First-principles data

PuLaH₅ in Cc was studied in r2SCAN, where its minimum Pu–H interatomic distance equals 2.28 angstrom, its distance between nearest hydrogen atoms equals 2.31 angstrom and its minimum La–H interatomic distance equals 2.36 angstrom.